r2SCAN meta-GGA predicts that SrZnS2 (Pnma) has a B/G ratio of 1.85, a longitudinal sound velocity of 4.51 km/s, a transverse wave speed cT of 2.53 km/s, a Debye sound velocity vD of 2.81 km/s, a Debye temperature TD of 292 K and a theoretical minimum κL of 0.64 W/m·K. r2SCAN+rVV10 gives Cs3NbOS3 (R3m) an electric field gradient Vzz at Cs of -15.5 ×10²¹ V/m², an asymmetry parameter of the electric field gradient at Cs of 0.07, a magnitude of CQ(Cs) of 1.29 MHz, a highest nuclear quadrupole resonance frequency of cesium of 0.276 MHz, an electric field gradient Vzz at Nb of -0.53 ×10²¹ V/m² and an asymmetry parameter of the electric field gradient at Nb of 0.00.